Simulation summary

According to MACE-MPA-0 (machine-learned potential), the mercury beryllium telluride Hg2BeTe3 (space group I4/mmm) has a unit-cell volume of 320.9 Å³ and a number of formula units Z of 2.

According to EAM (force field), the Pt-Cu compound PtCu4 (space group I4/m) has a unit-cell volume of 117.2 Å³ and a number of formula units Z of 2.

At the SevenNet-0 (machine-learned potential) level, thortveitite-type Cd2As2O7 (space group C2/m) shows a unit-cell volume of 319.6 Å³, a number of atoms in the cell of 22 and a volume per atom of 14.53 Å³.

According to PBE0, WOF4 (space group P-1) (remark: it relaxed far from the starting structure) has a unit-cell volume of 464.4 Å³ and a number of formula units Z of 4.

According to DFT (r2SCAN), the platinum iridium oxide PtIrO4 (space group I41md) has a unit-cell volume (24 atoms) of 258.2 Å³.

According to DFT (PBEsol), the hafnium tin oxide HfSnO4 (space group Imma) has a unit-cell volume (24 atoms) of 362.8 Å³.

At the SevenNet-l3i5 (machine-learned potential) level, the Ni-Pb compound NiPb4 (space group P3121) shows a unit-cell volume of 406.6 Å³ and a number of atoms in the cell of 15.

At the DFT (r2SCAN) level, the tantalum tungsten nitride Ta2WN3 (space group R32) shows a unit-cell volume (hexagonal axes, 18 atoms) of 191.0 Å³.

According to r2SCAN+rVV10, the sodium thallium plutonium bromide Na3Tl3PuBr8 (space group R-3m) has a unit-cell volume (hexagonal axes, Z = 3) of 1462 Å³.

At the PET-OMat-S+D3(BJ) (machine-learned potential) level, MoCrO5S (space group Pm) shows a unit-cell volume of 137.0 Å³, a number of formula units Z of 1 and a volume per atom of 17.12 Å³.

At the MACE-MPA-0 (machine-learned potential) level, CoPtAl2 (space group Fm-3m) shows a unit-cell volume of 209.8 Å³ and a number of formula units Z of 4.

At the MS1 level, the V-Co compound VCo (space group Pm-3m) shows a unit-cell volume (2 atoms) of 24.18 Å³.

At the DFT (r2SCAN) level, LiHSe (space group R3m) (remark: doubtful: it relaxed to a cell whose proportions differ from the given one's by over 8%) shows a unit-cell volume (hexagonal axes) of 168.7 Å³ and a number of atoms in the cell of 9.

According to DFT (PBEsol), the copper indium antimonide Cu2InSb (space group P4/mmm) has a unit-cell volume of 71.10 Å³, a number of formula units Z of 1 and a volume per atom of 17.77 Å³.

According to HSE03+SOC, the Nb-W compound Nb3W5 (space group Im-3m) has a unit-cell volume (16 atoms) of 263.1 Å³.

According to DFT (r2SCAN), CaGeO (space group P4/nmm) has a unit-cell volume of 100.2 Å³ and a number of atoms in the cell of 6.

According to PET-OMat-S (machine-learned potential), Bi7SbP6Se2 (space group Cm) has a unit-cell volume of 865.8 Å³ and a number of atoms in the cell of 32.

At the SevenNet-0 (machine-learned potential) level, the Nb-Co-Ni compound NbCo2Ni (space group P4/mmm) shows a unit-cell volume of 49.12 Å³ and a number of atoms in the cell of 4.

At the DFT (r2SCAN) level, the lutetium indium telluride LuInTe2 (space group Cm) shows a unit-cell volume (Z = 2) of 267.0 Å³ and a volume per atom of 33.38 Å³.

At the PET-OMAD-S (machine-learned potential) level, Al6PAs5 (space group P3m1) shows a unit-cell volume of 269.6 Å³ and a number of atoms in the cell of 12.

At the PET-MAD-S 1.6 (machine-learned potential) level, Ge3Si (space group Pmn21) shows a unit-cell volume of 177.0 Å³, a number of formula units Z of 2 and a volume per atom of 22.12 Å³.

According to PET-OMat-S (machine-learned potential), scheelite-type ScVO4 (space group I41/a) has a unit-cell volume of 260.0 Å³ and a number of atoms in the cell of 24.

At the DFT (PBEsol) level, MgCd3S2Te2 (space group Amm2) shows a unit-cell volume of 459.6 Å³, a number of atoms in the cell of 16 and a volume per atom of 28.73 Å³.

At the DFT (LDA) level, the zirconium titanium silicide ZrTiSi4 (space group Amm2) shows a unit-cell volume of 178.9 Å³, a number of formula units Z of 2 and a volume per atom of 14.91 Å³.